- orthorhombic ZrAu2PtO5 (Pmn21): PET-OMat, harmonic, at constant volume, on a structure that the potential relaxed and DFT didn't constant-volume heat capacity CV at 298 K (MLIP, harmonic approximation) 179.1 J/(mol K)
- cubic AlSb (Pm-3n): a learned potential, harmonic, at constant volume, without any electrons' part, on a structure that the potential relaxed and DFT didn't constant-volume heat capacity CV at 298 K (MLIP, harmonic approximation) 45.4 J/(mol K); vs measured: AlSb (F-43m): heat capacity = 47 J/(mol K) (298 K)
- tetragonal Zn3Li4S5 (P-4m2): a learned potential, harmonic, at constant volume, without any electrons' part, on a structure that the potential relaxed and DFT didn't constant-volume heat capacity CV at 298 K (MLIP, harmonic approximation) 257 J/(mol K)
- Cr2IrSe5 (P21/m): PET-OMat, harmonic, at constant volume, on a structure that the potential relaxed and DFT didn't constant-volume heat capacity CV at 298 K (MLIP, harmonic approximation) 188.0 J/(mol K)